Cs3CrF6 (space group Fm-3m)
functional: r2SCAN+rVV10
conventional cell volume (Z = 4): 813.6 Å³